Simulation summary

[r2SCAN meta-GGA] monoclinic Mg8Pd2Au (C2/m): N(EF) including spin-orbit coupling = 0.35 per eV per atom
[r2SCAN+rVV10] monoclinic BaPdScTe3 (P2_1/m): N(EF) including spin-orbit coupling = 0.31 per eV per atom